First-principles data

- RhNi3Cu4 in I4/mmm, at 20 GPa: PBEsol+DMFT γ_el 57.280 mJ/(mol K²)
- MgNi2As2 in Fmmm: PBEsol+DMFT γ_el 5.710 mJ/(mol K²)
- MnGa2MoO6 in C2/c: r²SCAN+U phonon entropy S_ph(50 K) 10 J/(mol K), phonon entropy S_ph(100 K) 42 J/(mol K), phonon entropy S_ph(200 K) 120 J/(mol K), phonon entropy S_ph(298 K) 188 J/(mol K), phonon entropy S_ph(600 K) 337 J/(mol K), phonon entropy S_ph(1000 K) 458 J/(mol K)
- PdPbI6 in R-3m, +0.75% biaxial strain in the (0001) plane: PBEsol+DMFT γ_el 5.968 mJ/(mol K²)
- Ca2Cu4AgGe3 in P-4m2: DFT-r2SCAN distance to the convex hull 52 meV/atom, cohesive energy (E_coh) 3.74 eV/atom, D(E_F) 0.36 per eV per atom, band value of the electronic specific heat coefficient 8.6 mJ/(mol K²), ρ_calc 6.23 g/cm³
- Co4Al3Ge in Pmmm, -1% uniaxial strain along [001]: PBEsol+DMFT γ_el 26.352 mJ/(mol K²)
- LiPb2Br6 in Pnnm: r²SCAN+rVV10 distance to the convex hull 84 meV/atom, cohesive energy (E_coh) 2.86 eV/atom, D(E_F) 0.68 per eV per atom, band value of the electronic specific heat coefficient 14.40 mJ/(mol K²), ρ_calc 5.25 g/cm³, ΔH_f (incl. SOC) -0.949 eV/atom
- ZnAlON in R3m: r²SCAN, harmonic high-to-low edge ratio of the lowest-lying vibrational band gap at the r2SCAN level (1 if no gap opens) 1.06, r2SCAN ZPE 79.9 meV/atom, r2SCAN vibrational entropy at 298 K 62.4 J/(mol K)
- MgCoSn4 in P4/mmm: DFT-r2SCAN distance to the convex hull 121 meV/atom, cohesive energy (E_coh) 3.19 eV/atom, D(E_F) 0.50 per eV per atom, band value of the electronic specific heat coefficient 7.08 mJ/(mol K²), ρ_calc 6.49 g/cm³
- bulk NiIn: DFT-r2SCAN volumetric change from elements to compound -7.49 %, ΔH_f -43.0 kJ/mol, E(compound) − E(competing phases) -7.0 kJ/mol, modulus of elasticity in tension 151 GPa, inverse volume compressibility 117 GPa, shear modulus (μ) 59 GPa
- AlSi8S in P-3m1: r²SCAN+rVV10, harmonic, at constant volume r2SCAN harmonic phonon heat capacity at 298 K 199 J/(mol K)
- AgGe3Te4 in Imm2: r²SCAN+rVV10 distance to the convex hull 32 meV/atom, cohesive energy (E_coh) 3.21 eV/atom, D(E_F) 0.38 per eV per atom, band value of the electronic specific heat coefficient 7.20 mJ/(mol K²), ρ_calc 6.76 g/cm³, ΔH_f (incl. SOC) -0.029 eV/atom
- Cu10Sb3 with Ag substituted for 4 of the 20 Cu atoms: DFT-r2SCAN (remark: it fails the test of stability) volumetric change from elements to compound -7.06 %, ΔH_f 0.0981 eV/atom, E(compound) − E(competing phases) 0.098 eV/atom
- ordered W0.5Mo0.5 in Cmmm: r²SCAN, harmonic high-to-low edge ratio of the lowest-lying vibrational band gap at the r2SCAN level (1 if no gap opens) 1, r2SCAN ZPE 33.6 meV/atom, r2SCAN vibrational entropy at 298 K 30.2 J/(mol K)
- CrFe2Ru in I4/mmm: PBEsol+DMFT γ_el 21.224 mJ/(mol K²)
- PtCuSb in Cmce: DFT-r2SCAN distance to the convex hull 102 meV/atom, cohesive energy (E_coh) 4.29 eV/atom, D(E_F) 0.34 per eV per atom, band value of the electronic specific heat coefficient 2.43 mJ/(mol K²), ρ_calc 11.96 g/cm³, ΔH_f (incl. SOC) -0.223 eV/atom